Formula	Symmetry	System	Functional	Remark	Result
SrRh2PdGa4	R-3m	-	DFT-r2SCAN	-	electrons per atom (filled shells, Ga 4p) 2.2; band centre from the Fermi level (filled shells, Ga 4p) -3.35 eV
cubic CaMgAgLa	#216	-	PET-OMat-S (machine-learned potential)	-	lowest optical phonon at the zone centre (negative if imaginary) 64.90 cm⁻¹
tetragonal BaSr$_2$AsN	#123	holes in the valence band	r2SCAN with spin–orbit coupling	The undoped crystal's own electrons and holes change the coefficient by 10 μV/K or more up to 10¹⁹ per cm³ at 300 K, up to 10²⁰ at 600 K and up to 10²⁰ at 900 K, and the second set's often at heavier doping and lower temperature too. Those values, of which some even have their sign reversed, hang on the gap, and on giving electrons and holes the same relaxation time. r2SCAN usually makes a gap too narrow. HSE06 gives these bands a gap of 0.50 eV	highest power factor over relaxation time (with a coefficient of at least 100 microvolt per K, 300 K) 5.4 ×10¹⁰ W/(m K² s); highest power factor over relaxation time (with a coefficient of at least 100 microvolt per K, 600 K) 31 ×10¹⁰ W/(m K² s)
2H-silver aluminate	-	-	DFT-r2SCAN	-	strongest infrared line 481 cm-1; strongest infrared line's intensity 1654 km/mol; total infrared intensity 2760 km/mol; highest polar longitudinal frequency 820 cm-1
monoclinic RbTlZrTe$_3$	#11	-	r2SCAN+rVV10	-	nearest neighbours (Zr–Te) 2.79 Å; nearest neighbours (Tl–Te) 3.26 Å; nearest neighbours (Rb–Te) 3.60 Å
trigonal TlBiCr$_2$O$_8$	#147	-	DFT-r2SCAN	-	shear modulus 11.7 GPa; Young's modulus 27.7 GPa; Poisson ratio 0.19; density 5.23 g/cm³; hydrostatic bulk modulus 13.7 GPa; universal anisotropy index 1.4
rhombohedral Zr$_8$C$_5$N$_3$	#166	-	DFT-r2SCAN	-	mean phonon frequency (Zr) 207 cm-1; mean phonon frequency (C) 545 cm-1; mean phonon frequency (N) 448 cm-1
cubic Ca$_6$Sn$_2$O	#225	-	DFT-HSE06	-	theoretical band gap 0.67 eV
hexagonal MnFe$_6$Ge$_6$	#191	-	DFT-r2SCAN	-	vibrational free energy (50 K) 34 meV/atom; vibrational free energy (100 K) 31 meV/atom; vibrational free energy (200 K) 15 meV/atom; vibrational free energy (298 K) -12 meV/atom; vibrational free energy (600 K) -137 meV/atom; vibrational free energy (1000 K) -363 meV/atom
hexagonal Sr$_5$Mg$_{18}$Si$_{13}$	#189	-	DFT-r2SCAN	-	elastic constant (C11) 119 GPa; elastic constant (C12) 31.7 GPa; elastic constant (C13) 19.9 GPa; elastic constant (C33) 120 GPa; elastic constant (C44) 36.5 GPa
tetragonal CsCdSb	#129	-	DFT-PBEsol	-	density of states within about 0.2 eV of the Fermi level 0.108 states/eV per atom; shear modulus (Hill average) 10.41 GPa; Young's modulus (Hill average) 26.36 GPa; elastic constant C11 41.73 GPa; elastic constant C12 8.96 GPa; elastic constant C13 11.53 GPa
CuPtSbO6	C2/c	-	r2SCAN+U	-	electrons per atom (filled shells, Cu 3d) 9.2; band centre from the valence band top (filled shells, Cu 3d) -3.70 eV; electrons per atom (filled shells, Pt 5d) 7.4; band centre from the valence band top (filled shells, Pt 5d) -4.17 eV; electrons per atom (filled shells, Sb 5s) 0.7; band centre from the valence band top (filled shells, Sb 5s) -8.36 eV